Simulation summary

With r2SCAN meta-GGA, we obtain for the V-Pd compound VPd2 [Immm] (300 K) a third-order anharmonic force in classically sampled thermal configurations as a percent of the harmonic force of 16, a four-phonon percentage of the total scattering rate of heat-carrying phonons of 8 and a percent of lattice heat conduction due to interband phonon tunneling of 1.
With r2SCAN meta-GGA, we obtain for a (10-17) slab of hexagonal zinc metatitanate (terminated by O over Zn, O and Ti2O2) a surface relaxation Δz of the outer O atoms (relative to the slab center, outward positive) of -0.11 Å.
With r²SCAN+U+rVV10, we obtain for Pb3VBr2Cl6 [C2/m] a magnitude of the V spin magnetic moment with spin-orbit coupling of 2.50 Bohr magnetons.
Calculations on Hf2ZrN4 (hafnium zirconium nitride) [Cmcm] with PET-OMAD-S (machine-learned potential) yield a K0 of 243 GPa.
Calculations on CoTi2Te5 (cobalt titanium telluride) [P6_3/mmc] with r²SCAN+rVV10 yield a calculated density of 6.24 g/cm^3, an energy relative to competing phases of 134 meV/atom, a cohesive energy (E_coh) of 3.94 eV per atom and an electronic density of states at the Fermi level N(EF) of 0.58 per eV per atom.
With DFT (PBEsol), we obtain for the (100) surface of Fe3RhPd2 [Cmmm] (3.8 Å film) a specific surface energy of 2.23 J m-2.
With r²SCAN+rVV10, we obtain for LiScIn2Br6 [P21/c] a ⟨V_Bader⟩(Li) of 3.9 Å3, a ⟨V_Bader⟩(Sc) of 10.3 Å3, a ⟨V_Bader⟩(In) of 29.8 Å3 and a ⟨V_Bader⟩(Br) of 35.4 Å3.
Calculations on the Sc-Cr-Ni compound Sc2CrNi9 [P4/mmm] (uniaxial [001] strain of +1%) with BEEF-vdW yield a cell volume per atom of 12.4 Å^3/atom.
With r2SCAN meta-GGA, we obtain for a neutral Co antisite on the Ru site (next to 3 Co and 9 Ru) in Ru-Co compound Ru3Co [P-6m2] (36 atoms per supercell) a near-Fermi-level density of states (DOS, window half-width ≈ 0.4 eV) of 0.887 states/eV per atom, an electron spin polarization in an energy window around EF of -12.50 %, a total spin moment ms of the cell of 15.8 Bohr magnetons and a largest atomic spin magnetic moment of 1.865 Bohr magnetons.
Calculations on CoSc6Br10 [P-1] with r²SCAN+rVV10 yield a ⟨V_Bader⟩(Co) of 27.1 Å3, a ⟨V_Bader⟩(Sc) of 11.5 Å3 and a ⟨V_Bader⟩(Br) of 34.6 Å3.
Calculations on Hf2Co12P7 (hafnium cobalt phosphide) [P-6] with r2SCAN meta-GGA yield a distance between the nearest cobalt and phosphorus atoms of 2.11 Å and a distance between the nearest hafnium and phosphorus atoms of 2.74 Å.
With r2SCAN meta-GGA, we obtain for ZnGa4As4S [R3m] (remark: signs depend on the cell's orientation) a piezoelectric matrix element e15 (stress-charge form) of -0.12 C/m2, a piezoelectric matrix element e22 (stress-charge form) of -0.17 C/m2, a piezoelectric matrix element e31 (stress-charge form) of -0.14 C/m2 and a piezoelectric matrix element e33 (stress-charge form) of 0.17 C/m2.
With r²SCAN+rVV10, we obtain for C4H2KN5O6 [P2_1/c] a number of electrons in occupied 3p states per K atom of 6.0, a centroid of the occupied K 3p PDOS (E_VBM = 0) of -11.66 eV, a number of electrons in occupied 2p states per C atom of 2.5, a centroid of the occupied C 2p PDOS (E_VBM = 0) of -5.20 eV, a number of electrons in occupied 2p states per O atom of 4.4 and a centroid of the occupied O 2p PDOS (E_VBM = 0) of -3.55 eV.
Calculations on the La-Ag-Ga compound La2AgGa3 [P3m1] with r2SCAN meta-GGA yield an ε1 at 633 nm of 0.35 and an absorptive part ε2 of the complex permittivity for 633 nm light of 24.
With r²SCAN+rVV10, we obtain for Rb4CePm3S8 (rubidium cerium promethium sulfide) [R-3m] a cell volume per atom of 28.8 Å^3/atom.
With HSE06 hybrid DFT, we obtain for LaScS2 (lanthanum scandium sulfide) [R3m] a calculated band-gap energy of 0.00 eV.
With r²SCAN+rVV10, we obtain for AgBiIn4Se8 (silver bismuth indium selenide) [R3m] a K0 of 59 GPa.
Calculations on diyttrium tritelluride [Ia-3] with r²SCAN+rVV10 yield a cell volume per atom of 35.6 Å^3/atom.
With r2SCAN meta-GGA, we obtain for RbSi2P3 [C2/c] a cell volume per atom of 23.5 Å^3/atom.
Calculations on the Sr-Ca-Y compound SrCaY2 [P4mm] with r2SCAN meta-GGA yield a calcium site moment of -0.10 Bohr magnetons.
With r2SCAN meta-GGA, we obtain for WMoO6 (tungsten molybdenum oxide) [P2_1/c] a formation energy from the elements of -2.19 eV per atom.
Calculations on the Ta-Nb-W-Ir compound Ta4Nb3WIr2 [Amm2] with HSE06 hybrid DFT yield a calculated band-gap energy of 0.00 eV.
With r²SCAN+rVV10 shifted to the HSE06 gap, we obtain for beta-Tl2UO2(TeO3)2 a threshold energy for direct absorption of 1 per micrometer of 3.40 eV, a calculated onset–gap separation (E_onset − E_gap) of 0.11 eV, a threshold energy for direct absorption of 10 per micrometer of 4.14 eV, an absorption coefficient at 589 nm from direct transitions of 0.00 per μm and a theoretical maximum power conversion efficiency of a 0.5 μm thick solar cell from direct absorption of 1.5 %.
With HSE06 hybrid DFT, we obtain for Ag6OsF12 (silver osmium fluoride) [R-3] a calculated direct band gap of 0.24 eV.
With r2SCAN meta-GGA, we obtain for the La-Sc compound LaSc8 [I4/mmm] an avg. Bader charge (La) of -0.09 e and an avg. Bader charge (Sc) of 0.03 e.
With r2SCAN meta-GGA, we obtain for the Ba-Ag-In compound BaAg4In [F-43m] a CIE L* of 87, a CIELAB a* of -5, a color parameter b* of 6 and a colour coordinate C* (CIELAB) of 8.
Calculations on Ag substituting for Si in Ni2SiO4 [Fd-3m] (1 in 4) with DFT (PBEsol) yield a ΔE_sub of 7.10 eV.
With r2SCAN meta-GGA, we obtain for Li3RuH7 [P42/mnm] an n-type DOS effective mass of 1.1 m₀, an effective DOS Nc (T = 300 K) of 3.1e+19 per cm³, a ΔE to next CB of 0.48 eV, an effective mass (holes) of 15 m₀, a hole density-of-states effective mass of 13 m₀ and a Nv at room temperature of 1.1e+21 per cm³.
Calculations on the Ta-Rh-Zn compound TaRh3Zn2 [Cmmm] with r2SCAN meta-GGA yield a K0 of 214 GPa.
With r2SCAN meta-GGA, we obtain for PrZnSbO [P4/nmm] (at 300 K) a κL,a of 4.4 W/(m K), a κL along b of 4.4 W/(m K) and a lattice thermal conductivity along [001] of 1.9 W/(m K).
With r2SCAN meta-GGA, we obtain for brannerite-type cadmium metavanadate [C2/m] a number of electrons in occupied 4d states per Cd atom of 9.9, a centroid of the occupied Cd 4d PDOS (E_VBM = 0) of -6.29 eV, a number of electrons in occupied 3d states per V atom of 2.9, a centroid of the occupied V 3d PDOS (E_VBM = 0) of -3.42 eV, a number of electrons in occupied 2p states per O atom of 4.8 and a centroid of the occupied O 2p PDOS (E_VBM = 0) of -2.51 eV.
Calculations on a (10-13) slab of La2BeAlGeSi [P6_3mc] with r2SCAN meta-GGA yield a specific surface energy of 1.22 J m-2.